DFT results

MACE-MPA-0 (machine-learned potential) predicts that cubic perovskite PbSnO3 [Pm-3m] has a unit cell volume of 69.94 Å³ and a number of formula units Z of 1.

MACE-MPA-0 (machine-learned potential) predicts that La2AlGaO6 [C2/m] has a volume of the unit cell of 233.0 Å³ and a number of atoms in the cell of 20.